Simulation summary

With DFT (r2SCAN), we obtain for La₂Pt₈Sb [Amm2] a quadrupole coupling size (Sb) of 101 MHz and a highest NQR line (Sb) of 28.5 MHz.
With BEEF-vdW, we obtain for C₄Mo₃Ti₄V [R3m] a density of states within about 0.4 eV of the Fermi level of 0.853 states/eV per atom.
With DFT (r2SCAN), we obtain for CsCl-type RuSi [Pm-3m] an elastic constant (C11) of 549 GPa, an elastic constant (C12) of 148 GPa and an elastic constant (C44) of 82.8 GPa.
With DFT (r2SCAN), we obtain for AlB₄W [Immm] a volume of 8.6 Å³/atom.
Calculations on BeTe [P4/nmm] with r2SCAN+rVV10 yield an exfoliation energy of 15.5 meV/Å² and an exfoliation energy without the dispersion term of 2.8 meV/Å².
Calculations on Ga_Al–N_O in θ-Al₂O₃ [C2/m] with PBE0 yield a binding energy (positive if they attract) (Ga_Al(0) + N_O(+3) → Ga_Al–N_O(+3)) of -0.64 eV, a binding energy (positive if they attract) (Ga_Al(0) + N_O(+1) → Ga_Al–N_O(+1)) of 0.29 eV, a binding energy (positive if they attract) (Ga_Al(0) + N_O(0) → Ga_Al–N_O(0)) of 0.26 eV and a binding energy (positive if they attract) (Ga_Al(0) + N_O(-1) → Ga_Al–N_O(-1)) of 0.31 eV.
With hybrid DFT (HSE06), we obtain for Hg₂MgPbTe₄ [I4̄2m] a mean electron mass of 0.23 m_e.
With DFT (r2SCAN), we obtain for CK₂N₄O₅ [P2₁/c] a distance to the next valence band of 0.00 eV.
With DFT (r2SCAN), we obtain for Ir₂TaZn [I4/mmm] an energy of formation of -0.64 eV/atom.
Calculations on V_O in scheelite GeO₄Zr (in the growth that favours it most) with r2SCAN with HSE06 band edges (remark: further charges may be stable) yield a formation energy with Fermi level in mid gap of 1.49 eV.
Calculations on LiO₆ScSn₂ [R3] (+2.4% uniaxial strain along [0001]) with N12 yield an energy relative to the unstrained cell of 3.484 meV/atom and a uniaxial stress, positive in tension of 4.463 GPa.
With DFT (r2SCAN), we obtain for non-crystalline As₂₁Sb₂₉Te₁₈Se₃₂ (remark: a learned potential made the glass) a static dielectric constant of 24.314.
With DFT (r2SCAN), we obtain for MnCoRuGe [F-43m] a plasma frequency of 3.68 eV, a rms Fermi velocity of 4.41 ×10⁵ m/s and a resistivity times mean free path of 16.2 ×10⁻¹⁶ Ω m².
Calculations on AuGeLa₃ [P1̄] with DFT (r2SCAN) yield a nearest neighbours (Au–Ge) of 2.95 Å, a nearest neighbours (La–Au) of 3.11 Å and a nearest neighbours (La–Ge) of 3.16 Å.
Calculations on AsBeK [P6̄m2] with DFT (r2SCAN) yield a hole mass (in the ab plane) of 0.36 m_e and a hole mass (along c) of 14 m_e.
With DFT (r2SCAN), we obtain for Cu3NbSe4 [I-42m] a shear modulus of 16 GPa and a Young's modulus of 45 GPa.
Calculations on In(101) on C49-structured HfSi₂(101) with r2SCAN+rVV10 yield a work of separation of 1.43 J/m², a work of adhesion (at most twice the metal's surface energy) of 1.03 J/m², a contact angle of 0 degrees and a spacing of 1.96 Å.
With r2SCAN shifted to the HSE06 gap, we obtain for AgC₄O₁₂Zn₃ [C2] a refractive index at 589 nm (at 47° from a) of 1.36, a refractive index at 589 nm (at 26° from c) of 1.59 and a refractive index at 589 nm (along b) of 1.59.
With DFT (r2SCAN), we obtain for O₂Te [C2] a hole mass (along c) of 0.80 m_e, a hole mass (normal to the bc plane) of 2.1 m_e and a hole mass (along b) of 9.0 m_e.
With DFT (r2SCAN), we obtain for Al₃Hf₃Zn₂ [Cmcm] a plasma frequency of 2.86 eV, a rms Fermi velocity of 3.93 ×10⁵ m/s, a resistivity times mean free path of 24.9 ×10⁻¹⁶ Ω m², a lowest plasma frequency of 2.67 eV, a highest plasma frequency of 3.17 eV and a resistivity times mean free path along best axis of 21.9 ×10⁻¹⁶ Ω m².
Calculations on Na2Ag2CaCl6 [C2/m] with r2SCAN+rVV10 yield an electrons per atom (filled shells, Ag 4d) of 9.9, a band centre from the valence band top (filled shells, Ag 4d) of -1.47 eV, an electrons per atom (filled shells, Cl 3p) of 5.7 and a band centre from the valence band top (filled shells, Cl 3p) of -2.44 eV.
Calculations on F₈KNa₂Zr [P2/m] with DFT (r2SCAN) yield an electrons per atom (filled shells, K 3p) of 6.0, a band centre from the valence band top (filled shells, K 3p) of -8.94 eV, an electrons per atom (filled shells, Zr 4d) of 1.5, a band centre from the valence band top (filled shells, Zr 4d) of -2.16 eV, an electrons per atom (filled shells, F 2p) of 5.6 and a band centre from the valence band top (filled shells, F 2p) of -1.02 eV.
Calculations on In2Ge2O7 [C2/m] (on the lattice of Y2Ge2O7) with DFT (r2SCAN) yield a lowest optical phonon at the zone centre (negative if imaginary) of 68.13 cm⁻¹, a mean electronic relative permittivity of 3.801 and a long-wavelength refractive index (mean over directions) of 1.950.
With DFT (r2SCAN), we obtain for BiO₃Rh [Cmcm] a hole mass (along a) of 1.0 m_e, a hole mass (along b) of 1.6 m_e and a hole mass (along c) of 3.3 m_e.
Calculations on Ir₃P₄RuY₂ [P4̄m2] with DFT (r2SCAN) yield a states at the Fermi level per eV per atom of its element (Y 4d) of 0.52, a states at the Fermi level per eV per atom of its element (Ru 4d) of 0.48, a states at the Fermi level per eV per atom of its element (Ir 5d) of 0.25 and a states at the Fermi level per eV per atom of its element (P 3p) of 0.19.
Calculations on C₁₉Er₁₀Ru₁₀ [Cm] with DFT (r2SCAN) yield an electrons per atom (filled shells, Er 5d) of 2.0, a band centre from the Fermi level (filled shells, Er 5d) of -3.79 eV, an electrons per atom (filled shells, Ru 4d) of 7.1, a band centre from the Fermi level (filled shells, Ru 4d) of -2.65 eV, an electrons per atom (filled shells, C 2p) of 3.2 and a band centre from the Fermi level (filled shells, C 2p) of -5.28 eV.
With DFT (r2SCAN), we obtain for CaLaSn₂ [Amm2] a phonon-limited resistivity at 300 K of 88.0 μΩ cm.
Calculations on Ti3WIr2 [P4/mmm] with DFT (r2SCAN) yield an electrons per atom (filled shells, Ti 3d) of 2.8, a band centre from the Fermi level (filled shells, Ti 3d) of -2.61 eV, an electrons per atom (filled shells, W 5d) of 5.2, a band centre from the Fermi level (filled shells, W 5d) of -2.04 eV, an electrons per atom (filled shells, Ir 5d) of 8.0 and a band centre from the Fermi level (filled shells, Ir 5d) of -3.86 eV.
With PET-OMAD-S (machine-learned potential), we obtain for GaPt₂Ti₃ [P4/mmm] a bulk modulus of 155 GPa.
With r2SCAN+rVV10, we obtain for AuInS2 [Ibam] a bulk modulus of 30 GPa.
Calculations on AuMgSrZn₂ [Imm2] with DFT (r2SCAN) yield a calculated band gap of 0.00 eV.
With r2SCAN+rVV10, we obtain for TlPbRuCl6 [P-31c] a field gradient Vzz (Tl) of -0.21 ×10²¹ V/m², a field gradient's asymmetry (Tl) of 0.00, a field gradient Vzz (Pb) of 15.4 ×10²¹ V/m², a field gradient's asymmetry (Pb) of 0.00, a field gradient Vzz (Ru) of 17.5 ×10²¹ V/m² and a field gradient's asymmetry (Ru) of 0.00.